Calculated properties

## C16 Zr2Ni (space group I4/mcm)
r²SCAN results
ħω_ph at 50% of cumulative ρ(77 K): 12 meV